Computed values

## AuInSi (I4mm, No. 107)
rev-vdW-DF2 results
computed energy band gap: 0.0 eV

## La2AsI2 (P-3m1, No. 164)
r²SCAN+D4 results
computed energy band gap: 0.0 eV

## In4N2S3 (C2/m, No. 12)
r²SCAN+rVV10 results
computed energy band gap: 0.8 eV

## NbWTi2O8 (Immm)
PBEsol results
computed energy band gap: 0.0 eV

## MoTe4Br (P-1, No. 2)
HSE06 with spin-orbit coupling results
computed energy band gap: 1.2 eV

## Ba2PI (R-3m)
HSE06 results
computed energy band gap: 2.0 eV

## Cs2TlSbCl6 (R-3, No. 148)
HSE06 results
computed energy band gap: 2.4 eV

## TiNbMoAl5 (P4/mmm)
r²SCAN results
computed energy band gap: 0.0 eV